According to HSE06 with spin–orbit coupling, rhombohedral thallium indium disulfide (#166) has an intrinsic a-axis conductivity per unit relaxation time (σ_a/τ) at T = 600 K of 4.9e-05 ×10¹⁸ per Ω m s, an intrinsic a-axis conductivity per unit relaxation time (σ_a/τ) at T = 900 K of 0.0045 ×10¹⁸ per Ω m s, a σ_c/τ (undoped, 600 K) of 0.00017 ×10¹⁸ per Ω m s and a σ_c/τ (undoped, 900 K) of 0.014 ×10¹⁸ per Ω m s.
At the r2SCAN with spin–orbit coupling level, hexagonal molybdenum sulfide selenide (#187) (remark: The undoped crystal's own electrons and holes change the coefficient by 10 μV/K or more up to 10¹⁸ per cm³ at 600 K and up to 10¹⁹ at 900 K, and the second set's often at heavier doping and lower temperature too. Those values hang on the gap, and on giving electrons and holes the same relaxation time. r2SCAN usually makes a gap too narrow. HSE06 gives these bands a gap of 0.97 eV) shows an intrinsic conductivity normalised by the relaxation time τ at 600 K of 0.015 ×10¹⁸ per Ω m s and an intrinsic conductivity normalised by the relaxation time τ at 900 K of 0.20 ×10¹⁸ per Ω m s.
According to r2SCAN with spin–orbit coupling, orthorhombic BaYAuSe3 (#63) has an intrinsic a-axis conductivity per unit relaxation time (σ_a/τ) at T = 900 K of 0.0010 ×10¹⁸ per Ω m s, a ratio of b-axis electrical conductivity to relaxation time at 900 K without doping of 0.00027 ×10¹⁸ per Ω m s and a σ_c/τ (undoped, 900 K) of 0.00041 ×10¹⁸ per Ω m s.
According to HSE06 with spin–orbit coupling, monoclinic TiGeTe6 (#12) has an intrinsic conductivity normalised by the scattering time τ along the axis of highest σ at 300 K of 0.00046 ×10¹⁸ per Ω m s, an intrinsic conductivity normalised by the scattering time τ along the axis of highest σ at 600 K of 0.15 ×10¹⁸ per Ω m s, an intrinsic conductivity normalised by the scattering time τ along the axis of highest σ at 900 K of 1.2 ×10¹⁸ per Ω m s, an undoped σ/τ along the second-best conducting axis at 300 K of 0.00035 ×10¹⁸ per Ω m s, an undoped σ/τ along the second-best conducting axis at 600 K of 0.13 ×10¹⁸ per Ω m s and an undoped σ/τ along the second-best conducting axis at 900 K of 1.1 ×10¹⁸ per Ω m s.
According to HSE06 with spin–orbit coupling, monoclinic Ag2HgGeTe3S (#8) has an undoped electrical conductivity normalised by relaxation time τ (third principal axis, 300 K) of 2.4e-06 ×10¹⁸ per Ω m s, an undoped electrical conductivity normalised by relaxation time τ (third principal axis, 600 K) of 0.0038 ×10¹⁸ per Ω m s and an undoped electrical conductivity normalised by relaxation time τ (third principal axis, 900 K) of 0.068 ×10¹⁸ per Ω m s.
At the r2SCAN with spin–orbit coupling level, hexagonal SrIn2N2 (#194) (remark: The undoped crystal's own electrons and holes change the coefficient by 10 μV/K or more up to 10¹⁹ per cm³ at 900 K, and the second set's often at heavier doping and lower temperature too. Those values hang on the gap, and on giving electrons and holes the same relaxation time. r2SCAN usually makes a gap too narrow. HSE06 gives these bands a gap of 1.12 eV) shows an intrinsic a-axis conductivity per unit relaxation time (σ_a/τ) at T = 600 K of 0.0069 ×10¹⁸ per Ω m s, an intrinsic a-axis conductivity per unit relaxation time (σ_a/τ) at T = 900 K of 0.092 ×10¹⁸ per Ω m s, a σ_c/τ (undoped, 600 K) of 0.018 ×10¹⁸ per Ω m s and a σ_c/τ (undoped, 900 K) of 0.22 ×10¹⁸ per Ω m s.
According to r2SCAN with spin–orbit coupling, HgCd2Se3 (Cc) (remark: The undoped crystal's own electrons and holes change the coefficient by 10 μV/K or more up to 10¹⁸ per cm³ at 600 K and up to 10¹⁹ at 900 K, and the second set's often at heavier doping and lower temperature too. Those values, of which some even have their sign reversed, hang on the gap, and on giving electrons and holes the same relaxation time. r2SCAN usually makes a gap too narrow. HSE06 gives these bands a gap of 0.81 eV) has an undoped electrical conductivity normalised by relaxation time τ (third principal axis, 300 K) of 0.0010 ×10¹⁸ per Ω m s, an undoped electrical conductivity normalised by relaxation time τ (third principal axis, 600 K) of 0.097 ×10¹⁸ per Ω m s and an undoped electrical conductivity normalised by relaxation time τ (third principal axis, 900 K) of 0.53 ×10¹⁸ per Ω m s.
According to r2SCAN with spin–orbit coupling, hP12-tungsten diboride (remark: The undoped crystal's own electrons and holes change the coefficient by 10 μV/K or more up to 10²¹ per cm³ at 300 K, up to 10²¹ at 600 K and up to 10²¹ at 900 K, and the second set's often at heavier doping and lower temperature too. Those values, of which some even have their sign reversed, hang on the overlap, and on giving electrons and holes the same relaxation time. r2SCAN can close a real gap) has an intrinsic a-axis conductivity per unit relaxation time (σ_a/τ) at T = 300 K of 520 ×10¹⁸ per Ω m s, an intrinsic a-axis conductivity per unit relaxation time (σ_a/τ) at T = 600 K of 520 ×10¹⁸ per Ω m s, an intrinsic a-axis conductivity per unit relaxation time (σ_a/τ) at T = 900 K of 520 ×10¹⁸ per Ω m s, a σ_c/τ (undoped, 300 K) of 860 ×10¹⁸ per Ω m s, a σ_c/τ (undoped, 600 K) of 870 ×10¹⁸ per Ω m s and a σ_c/τ (undoped, 900 K) of 870 ×10¹⁸ per Ω m s.